Task: estimate the r2SCAN+SOC result for SbSe (Imm2) (remark: The undoped crystal's own electrons and holes change the coefficient by 10 μV/K or more up to 10²⁰ per cm³ at 300 K, up to 10²⁰ at 600 K and up to 10²⁰ at 900 K, and the second set's often at heavier doping and lower temperature too. Those values, of which some even have their sign reversed, hang on the overlap, and on giving electrons and holes the same relaxation time. r2SCAN can close a real gap. HSE06 gives these bands a gap of 0.02 eV).
Answer: intrinsic c-axis conductivity per unit relaxation time (σc/τ) at T = 300 K 5.7 ×10¹⁸ per Ω m s, intrinsic c-axis conductivity per unit relaxation time (σc/τ) at T = 600 K 12 ×10¹⁸ per Ω m s and intrinsic c-axis conductivity per unit relaxation time (σc/τ) at T = 900 K 21 ×10¹⁸ per Ω m s